Calculated properties

- AgFe2O4 [P-1, no. 2]: r²SCAN maximum on-site magnetic moment 3.82 μB, μ_0M 0.26 T, energy of the lowest non-ferromagnetic order relative to the ferromagnetic state -87 meV per magnetic atom
- Th2UO6 [Immm]: r²SCAN maximum on-site magnetic moment 1.70 μB, μ_0M 0.00 T
- NiMnO3 [Cmcm, no. 63]: r2SCAN+rVV10 (remark: the magnetic order is undecided) maximum on-site magnetic moment 2.51 μB, μ_0M 0.26 T, energy of the lowest non-ferromagnetic order relative to the ferromagnetic state -37.4 meV per magnetic atom [measured: NiMnO3 (R-3): ordered moment 2.2 μB (for Mn, neutron diffraction); NiMnO3 (ilmenite, R-3): saturation magnetisation 0.126 T (298 K)]
- Cs2CoO3 [P2_1/m, no. 11]: r2SCAN+U maximum on-site magnetic moment 2.84 μB, μ_0M 0.00 T, energy of the lowest non-ferromagnetic order relative to the ferromagnetic state -293 meV per magnetic atom